{"compound": "ZrRh3B", "space_group": "Pm-3m", "system": "(110) surface, ending in half a plane of Rh over ZrRhB", "method": "r2SCAN meta-GGA", "tensile surface stress τ averaged over in-plane directions [N/m]": 1.4}
{"compound": "Co2NiGa3(11-20)", "space_group": "P-3m1", "method": "r2SCAN meta-GGA", "workfunction [eV]": 4.8}
{"compound": "TiNbMoAl5", "space_group": "P4/mmm", "method": "DFT-LDA", "DOS near E_F (about ±0.2 eV) [states/eV per atom]": 0.654}
{"compound": "La3Ru2Si3", "space_group": "C2/m", "method": "HSE03", "DOS near E_F (about ±0.2 eV) [states/eV per atom]": 0.327}
{"compound": "RhSi/AlGaAs2(001) metal-semiconductor junction", "method": "r2SCAN with HSE06 band edges", "remark": "this method failed a lab check: a barrier's change between two contacts on one III–V crystal; this method failed a lab check: a barrier's change between two nitrides or other such compounds on Si or Ge", "φ_Bn [eV]": 0.88, "φ_Bp [eV]": 0.86}
{"compound": "NaCrSnS4", "space_group": "Pm", "method": "r2SCAN meta-GGA", "electron effective mass along [100] [m0]": 0.41, "electron effective mass along [010] [m0]": 0.59, "effective electron mass along c* [m0]": 2.0}
{"compound": "YSc5N6(111)", "space_group": "C2/m", "system": "outermost layer Sc2N2, subsurface YScN2", "method": "r2SCAN meta-GGA", "E_surf [J/m^2]": 2.0}
{"compound": "Sn2PbGeSe2Te2", "space_group": "Pm", "system": "+1.6% equibiaxial strain in (001)", "method": "rVV10", "lowest Γ-point phonon frequency excluding acoustic modes (imaginary reported as negative) [1/cm]": 18.70}
{"compound": "Mg6S5Se", "space_group": "C2/m", "method": "r2SCAN meta-GGA", "bulk modulus [GPa]": 78}
{"compound": "Zr8OsRu", "space_group": "P-1", "system": "+1.6% uniaxial deformation along [001]", "method": "DFT (PBEsol)", "V/N [Å³/atom]": 20}
{"compound": "V2W", "space_group": "P-3m1", "method": "r2SCAN+SOC", "orbital moment μ_L of V for spins parallel to the a axis [μB]": -0.014}
{"compound": "ordered Ga0.25Al0.75N", "space_group": "Pm", "method": "r2SCAN meta-GGA", "V/N [Å³/atom]": 11}
{"compound": "columbite-type magnesium metavanadate", "system": "Mg_i center", "method": "r2SCAN with HSE06 band edges", "remark": "further charges may be stable", "zero-phonon transition energy for hole capture by the q = +1 defect [eV]": 2.45, "d_FC (hole capture, initial charge state +1) [eV]": 0.40, "mean phonon energy ħω for hole capture at q = +1 [meV]": 83, "lower-bound estimate of the Huang–Rhys parameter S for hole trapping in charge state +1": 4.8, "classical barrier for nonradiative hole capture in charge state +1 [eV]": 2.63, "vertical emission energy for radiative hole capture by the +1 state [eV]": 2.05}
{"compound": "Ta2W3N5", "space_group": "Amm2", "system": "-1% biaxial strain in the (001) plane", "method": "PET-OMat-S (machine-learned potential)", "E(ε) − E(0) [meV per atom]": 4.515, "mean in-plane stress (negative in compression) [GPa]": -7.049}
{"compound": "beta-TiCu3", "method": "r2SCAN meta-GGA", "orbital-resolved DOS at E_F for Ti 3d (eV⁻¹ per Ti atom)": 1.61, "orbital-resolved DOS at E_F for Cu 3d (eV⁻¹ per Cu atom)": 0.13}
{"compound": "stannite-type Cu2HgSiTe4(110)", "system": "outermost layer a half layer of Cu, subsurface Te, from the bulk band edges", "method": "HSE06 hybrid DFT", "E_vac − E_CBM [eV]": 4.5}